First-principles data

1. Li<sub>5</sub>Mn<sub>3</sub>(PO<sub>4</sub>)<sub>4</sub> in Pm, no. 6: r2SCAN+U calculated whole band gap of the insulating spin 5.19 eV